Cu2Ge3O8 [C2/m] was studied in DFT (r2SCAN) (remark: not the ground state), where its unit cell volume (Z = 2) equals 267.8 Å³ and its volume per atom equals 10.30 Å³.